{"formula": "monoclinic IrNaF5", "sg": "C2/c", "xc": "DFT-r2SCAN", "n-type DOS effective mass [m_e]": 22, "effective density of states in the conduction band at 300 K [cm^-3]": 2.6e+21, "spacing of the two lowest conduction bands in the spin channel of the CBM [eV]": 0.78, "hole effective mass m_h* [m_e]": 5.8, "m_h* (DOS) [m_e]": 16, "valence band effective density of states N_v at 300 K [cm^-3]": 1.5e+21}
{"formula": "Ba3Pd7Au2", "sg": "R-3m", "xc": "DFT-r2SCAN", "⟨q_Bader⟩(Ba) [e]": 1.24, "⟨q_Bader⟩(Pd) [e]": -0.42, "⟨q_Bader⟩(Au) [e]": -0.40}